DFT results

With DFT (r2SCAN), we obtain for Al2BeSe4 (space group I-4) a unit cell volume of 313.9 Å³ and a number of atoms in the cell of 14.
With DFT (r2SCAN), we obtain for Ca6NbO8 (space group Cmmm) a cell volume (60 atoms) of 841.2 Å³.
Calculations on Sc6SiGeC2 (space group Fm-3m) with SevenNet-0 (machine-learned potential) yield a volume of the unit cell (40 atoms) of 686.2 Å³.
With PET-MAD-S 1.6 (machine-learned potential), we obtain for S2SeZn3 (space group Cm) a unit cell volume of 495.5 Å³, a number of formula units Z of 4 and a volume per atom of 20.64 Å³.
Calculations on O5Sc2Sr2 (space group Cmce) with hybrid DFT (HSE06) yield a volume of the unit cell (Z = 4) of 455.4 Å³.
Calculations on AgIn2Sn2 (space group I4/mmm) with PET-OMAD-S (machine-learned potential) yield a conventional cell volume of 238.4 Å³, a number of formula units Z of 2 and a volume per atom of 23.84 Å³.
With DFT (r2SCAN), we obtain for Hf3LiN4 (space group I4/mmm) a unit-cell volume (16 atoms) of 177.8 Å³.
With PET-OMAD-S+D3(BJ) (machine-learned potential), we obtain for Bi2Sb2SeS3Te2 (space group Pm) a cell volume V (10 atoms) of 260.4 Å³.
Calculations on β-Hf with DFT (PBEsol) yield a unit-cell volume (2 atoms) of 42.42 Å³.
With r2SCAN+SOC, we obtain for Ti2Te (space group P63/mmc) a unit cell volume (Z = 2) of 121.1 Å³.
Calculations on Al3B2 (space group Pn-3m) with DFT (r2SCAN) yield a conventional cell volume of 135.4 Å³, a number of atoms in the cell of 10 and a volume per atom of 13.54 Å³.
With DFT (r2SCAN), we obtain for Ga2ZnZr2 (space group Fdd2) a cell volume V of 714.4 Å³ and a number of formula units Z of 8.
Calculations on S3SnTeZr (space group P3m1) with r2SCAN+rVV10 yield a unit cell volume (6 atoms) of 151.9 Å³.
With PET-MAD-S 1.6 (machine-learned potential), we obtain for PSeY (space group P2_1/m) a unit-cell volume of 128.8 Å³ and a number of atoms in the cell of 6.
Calculations on HI (space group Pnma) with HSE06+D3 yield a unit cell volume (Z = 4) of 258.0 Å³.
With MACE-MPA-0 (machine-learned potential), we obtain for AsBIn2P2 (space group P3m1) a volume of the conventional unit cell (Z = 1) of 134.9 Å³ and a volume per atom of 22.48 Å³.
With DFT (r2SCAN), we obtain for Ca2F6Ti (space group P-1) a cell volume of 586.8 Å³, a number of formula units Z of 5 and a volume per atom of 13.04 Å³.
Calculations on Au2InSn2Sb (space group P-4m2) with HISS yield a unit cell volume of 149.9 Å³ and a number of atoms in the cell of 6.
With DFT (LDA), we obtain for CGe5Sn2 (space group P3m1) a volume of the unit cell (8 atoms) of 181.4 Å³.
With optB86b-vdW, we obtain for NiAs-type TeTi a volume of the unit cell of 83.96 Å³, a number of atoms in the cell of 4 and a volume per atom of 20.99 Å³.
With PET-OMAD-S (machine-learned potential), we obtain for Zr3N4 (space group C2/m) a conventional cell volume (14 atoms) of 186.1 Å³ and a volume per atom of 13.29 Å³.
Calculations on C34H54S2 (space group P-1) with rVV10 yield a cell volume (Z = 1) of 721.0 Å³.
With DFT (PBEsol), we obtain for CuHg2InS3Te (space group P1) a unit cell volume of 199.7 Å³, a number of atoms in the cell of 8 and a volume per atom of 24.96 Å³.
Calculations on InGaSe2 (space group I222) with DFT (PBE) yield a unit cell volume of 425.0 Å³ and a number of formula units Z of 4.